## RbMn2S4 [P2/m]
DFT (r2SCAN) results
volume: 23.6 Å³/atom

## yttrium indium oxide (Y3InO) [Pm-3m]
HISS results
Poisson's ratio (Hill average): 0.259
longitudinal speed of sound in a polycrystal: 5.058 km/s
transverse speed of sound in a polycrystal: 2.884 km/s
elastic Debye temperature: 342.5 K

## Co2MoGa intermetallic [Fm-3m]
DFT (r2SCAN) results
electrons per atom (filled shells, Co 3d): 7.8
band centre from the Fermi level (filled shells, Co 3d): -2.61 eV
electrons per atom (filled shells, Mo 4d): 5.4
band centre from the Fermi level (filled shells, Mo 4d): -3.28 eV
electrons per atom (filled shells, Ga 4s): 1.1
band centre from the Fermi level (filled shells, Ga 4s): -8.27 eV

## rock-salt barium sulfide, Li_i defect
hybrid DFT (HSE06) results
transition level above valence band (+1/0): 3.08 eV
transition level below conduction band (+1/0): 0.04 eV

## Cd5STe2Se2 [C2/m]
OFR2 results
density of states within about 0.4 eV of the Fermi level: 0.300 states/eV per atom

## vanadium carbide (V3C2) [P2_1/m]
DFT (r2SCAN) results
volume: 10.2 Å³/atom

## strontium lanthanum vanadium oxide (Sr3LaV3O12) [Cm]
DFT (r2SCAN) results
density: 4.58 g/cm³

## 2H-CuAlO2 [P63/mmc], Sm on Cu's site
r2SCAN with HSE06 band edges results
remark: 4f levels left out
transition level above valence band (+2/+1): 2.33 eV
transition level below conduction band (+2/+1): 1.16 eV
transition level above valence band (+1/0): 3.25 eV
transition level below conduction band (+1/0): 0.24 eV

## VO2 [C2/m]
GW (G₀W₀@r2SCAN) results
calculated least direct gap: 1.09 eV
calculated band gap with spin-orbit coupling: 0.64 eV
distance between the two spins' valence tops: 2.73 eV
distance between the two spins' conduction bottoms: 0.48 eV
quasiparticle weight at valence top: 0.65
quasiparticle weight at conduction bottom: 0.65
expt.: VO2 (monoclinic): band gap 0.7 eV (semiconducting phase below 68 C)

## sodium nickel bromide (Na2NiBr5) [I4mm]
DFT-PBEsol results
lowest optical phonon at the zone centre (negative if imaginary): -37.78 cm⁻¹

## congolite (iron chlorine boracite), evaluated at temperature T = 600 K
r2SCAN+U results
median free path (heat carriers): 45 nm
median speed (heat carriers): 4.2 km/s
median lifetime (heat carriers): 7.8 ps

## cubic LaNi2(111) covered by pyrite-type PdSb2(111)
r2SCAN+rVV10 results
work of separation: 3.26 J/m²
shortest distance across: 2.52 Å
contact potential: 2.05 eV

## Na6CdCl8 [Fm-3m], Na vacancy, in the growth that favours it most
r2SCAN with HSE06 band edges results
remark: further charges may be stable
formation energy with Fermi level at valence band top (charge +1): 1.91 eV
formation energy with Fermi level at valence band top (charge 0): 1.61 eV
formation energy with Fermi level at valence band top (charge -1): 3.30 eV

## Cd2Hg2SeS2Te [Pm]
hybrid DFT (HSE06) results
calculated band gap: 0.32 eV

## alpha-BeI2 [Ibam], I vacancy
r2SCAN+rVV10 with HSE06 band edges results
unpaired electrons (charge +1): 0.00
unpaired electrons (charge 0): 1
unpaired electrons (charge -1): 0.00

## copper tin iridium sulfide (CuSnIrS4) [Imma], hole carriers
r2SCAN + SOC results
remark: The undoped crystal's own electrons and holes change the coefficient by 10 μV/K or more up to 10¹⁹ per cm³ at 900 K, and the second set's often at heavier doping and lower temperature too. Those values hang on the gap, and on giving electrons and holes the same relaxation time. r2SCAN usually makes a gap too narrow. HSE06 gives these bands a gap of 1.54 eV
highest power factor over relaxation time (300 K): 13 ×10¹⁰ W/(m K² s)
highest power factor over relaxation time (600 K): 22 ×10¹⁰ W/(m K² s)
highest power factor over relaxation time (900 K): 26 ×10¹⁰ W/(m K² s)

## K2AsP [P212121], temperature: 600, bands: hse06, carriers: electrons, doping: 19
perturbation theory (r2SCAN) results
electronic permittivity, as AMSET was given it: 6.1

## Ag4Al3 intermetallic [Cm]
DFT (r2SCAN) results
absorption of a small sphere in water (400 to 700 nm): 12 μm²/μm³
absorption of a small sphere in water (700 to 1350 nm): 2.4 μm²/μm³

## rubidium manganese chromium sulfide (Rb2MnCrS4) [Fddd], evaluated at temperature T = 300 K
r2SCAN+rVV10 results
lattice thermal conductivity within one 100 nm grain (a): 1.7 W/(m K)
lattice thermal conductivity within one 100 nm grain (b): 0.48 W/(m K)
lattice thermal conductivity within one 100 nm grain (c): 0.36 W/(m K)

## SiS2-type beryllium bromide
MS2 results
formation energy: -1.08 eV/atom
expt.: formation enthalpy -353.5 kJ/mol (298.15 K)

## CuIn2PS2 [I-4m2]
DFT (r2SCAN) results
rms displacement along one axis at 298 K (Cu): 0.136 Å
rms displacement along one axis at 298 K (In): 0.102 Å
rms displacement along one axis at 298 K (P): 0.098 Å
rms displacement along one axis at 298 K (S): 0.097 Å

## calcium yttrium cobalt phosphide (CaY3Co8P8) [P4/mmm]
DFT (r2SCAN) results
field gradient Vzz (Ca): -0.88 ×10²¹ V/m²
field gradient's asymmetry (Ca): 0.00
quadrupole coupling size (Ca): 0.871 MHz
highest NQR line (Ca): 0.187 MHz

## Ga3PAs2 [Pm], neutral Va_As defect (site 1 of 4), calculated in a cell of 24 atoms
hybrid DFT (HSE06) results
calculated widest gap near the Fermi level: 0.343 eV
calculated gap between filled and empty levels: 0.000 eV

## K2S3O6 [Pnma]
hybrid DFT (HSE06) results
electronic permittivity: 2.37
refractive index: 1.54
birefringence: 0.104
reflectance below the gap: 0.045
electronic polarisability: 14.4 Å³ per formula unit
expt.: refractive index 1.4934 (K5_1 type, at 589 nm, least principal value)

## C13H12F2N2O4 [Pc]
r2SCAN+rVV10 results
hole mass (along a): 1.2 m_e
hole mass (normal to the ab plane): 35 m_e

## titanium tantalum boride (TiTaB) [Cmcm]
DFT (r2SCAN) results
nearest neighbours (B–B): 1.86 Å
nearest neighbours (Ta–B): 2.40 Å
nearest neighbours (Ti–B): 2.55 Å

## Pr2Ti2O5S2 [I4/mmm], holes
r2SCAN + SOC results
remark: The undoped crystal's own electrons and holes change the coefficient by 10 μV/K or more up to 10¹⁸ per cm³ at 900 K, and the second set's often at heavier doping and lower temperature too. Those values hang on the gap, and on giving electrons and holes the same relaxation time. r2SCAN usually makes a gap too narrow. In the DFT code and without spin-orbit coupling, HSE06 gives these bands a gap of 2.05 eV
highest power factor over relaxation time (300 K): 4.5 ×10¹⁰ W/(m K² s)
highest power factor over relaxation time (600 K): 15 ×10¹⁰ W/(m K² s)
highest power factor over relaxation time (900 K): 33 ×10¹⁰ W/(m K² s)

## BaPd(SO4)2 [C2/m]
DFT (r2SCAN) results
electrons per atom (filled shells, Ba 5p): 6.0
band centre from the valence band top (filled shells, Ba 5p): -11.32 eV
electrons per atom (filled shells, Pd 4d): 8.6
band centre from the valence band top (filled shells, Pd 4d): -1.34 eV
electrons per atom (filled shells, S 3p): 1.2
band centre from the valence band top (filled shells, S 3p): -7.22 eV

## SrY2Zn6 intermetallic [P6/mmm]
DFT (r2SCAN) results
volume: 21.2 Å³/atom

## CsCu2Br3 [Cmcm]
r2SCAN+rVV10 results
gap slope with pressure: 43.9 meV/GPa
calculated gap slope with log volume: -0.87 eV
calculated least direct gap slope with log volume: -0.87 eV
hydrostatic bulk modulus: 19.8 GPa

## TaNbSi2C4 [P3m1]
hybrid DFT (HSE06) results
formation energy: 0.09 eV/atom

## strontium calcium iridium oxide (Sr2CaIrO6) [P2_1/c]
DFT (r2SCAN) results
Curie Weiss temperature: -222 K